Zn2CdMgS4 [#121]
functional: r2SCAN
density ρ: 3.79 g/cc
decomposition energy ΔEd (compound minus competing phases): 25 meV per atom
E_coh: 3.28 eV atom⁻¹

wurtzite aluminium nitride, sulfur interstitial migration, charge state -2
functional: r2SCAN
remark: r2SCAN's barrier changed by +0.35 eV from the smaller supercell to the larger, so it may not be converged in the cell's size; this method missed its lab check
migration barrier in the (0 0 1) plane: 1.05 eV

Ga5MnTi [#123]
functional: r2SCAN
cell volume per atom: 15.7 Å³/atom

CuSbOSe [#39]
functional: r2SCAN
electron band mass: 0.39 m_e